Computed values

GGA-PBEsol gives WNi2Al [Fm-3m, #225] a unit cell volume of 200.6 Å³ and a number of formula units Z of 4.
MACE-MPA-0 (machine-learned potential) gives Rb2TlBr3 [Immm] a unit cell volume (12 atoms) of 499.1 Å³.
GGA-PBE gives KHfPBr2 [P-6m2] a unit cell volume (5 atoms) of 158.6 Å³ and a volume per atom of 31.72 Å³.
Stillinger-Weber (force field) gives Zn3S2Se [P3m1, #156] a unit cell volume (Z = 1) of 125.2 Å³.
r²SCAN predicts that LaRuGe2 [P2_1/m, #11] has a unit cell volume (Z = 2) of 166.3 Å³.
GGA-PBE gives Cd2SeTe [R-3m, #166] a unit cell volume (hexagonal axes) of 316.1 Å³ and a number of atoms in the cell of 12.
r²SCAN+D4 predicts that tetragonal CsAuI3 perovskite has a unit cell volume (20 atoms) of 833.0 Å³ and a volume per atom of 41.65 Å³.
GGA-PBEsol gives PtAu2Al [I4/mcm, #140] a unit cell volume (Z = 4) of 251.5 Å³ and a volume per atom of 15.72 Å³.
SevenNet-0 (machine-learned potential) gives In4PAsSb2 [Fmm2, #42] a unit cell volume of 1028 Å³, a number of formula units Z of 4 and a volume per atom of 32.14 Å³.
PET-OMat-S (machine-learned potential) gives Ti4Pt4Sn3Si [Pmm2, #25] a unit cell volume of 232.4 Å³, a number of atoms in the cell of 12 and a volume per atom of 19.37 Å³.
WC gives hcp Ru [P63/mmc] a unit cell volume (2 atoms) of 26.96 Å³.
r²SCAN gives Y4Ir3Ga [Pmm2, #25] a unit cell volume of 176.0 Å³ and a number of atoms in the cell of 8.
GGA-PBEsol predicts that Ni9AuSb2 [P4/mmm, #123] has a unit cell volume of 147.6 Å³, a number of atoms in the cell of 12 and a volume per atom of 12.30 Å³.
r²SCAN predicts that Al3AsSb2 [P3m1, #156] has a unit cell volume (6 atoms) of 163.6 Å³ and a volume per atom of 27.26 Å³.
DFT-LDA predicts that CuGeO2 [P4/nmm, #129] has a unit cell volume (Z = 2) of 105.2 Å³.
HISS predicts that Ru2Pt7 [P-31m, #162] has a unit cell volume (Z = 1) of 131.4 Å³.
r²SCAN+rVV10 predicts that ScNbTe3 [P3m1] has a unit cell volume of 135.4 Å³ and a number of atoms in the cell of 5.
MACE-MPA-0 (machine-learned potential) predicts that HfNiGe2 [P4/nmm, #129] has a unit cell volume (Z = 2) of 128.7 Å³.
r²SCAN predicts that Al5As2Sb3 [Cm, #8] has a unit cell volume of 533.4 Å³ and a number of atoms in the cell of 20.
DFT-LDA predicts that Sn2GePb7 [Imm2, #44] has a unit cell volume (Z = 2) of 695.0 Å³.
r²SCAN gives Tb2O2(CO3) [Cmcm, #63] a unit cell volume of 392.0 Å³ and a number of atoms in the cell of 32.
r²SCAN+rVV10 predicts that PbSnSSe [R3m, #160] has a unit cell volume (hexagonal axes) of 318.7 Å³, a number of formula units Z of 3 and a volume per atom of 26.56 Å³.
GGA-PBEsol predicts that Na2Cd2GeSn [P-6m2, #187] has a unit cell volume (6 atoms) of 138.1 Å³.
r²SCAN predicts that Ta2Ge [Pnma, #62] has a unit cell volume of 202.3 Å³ and a number of atoms in the cell of 12.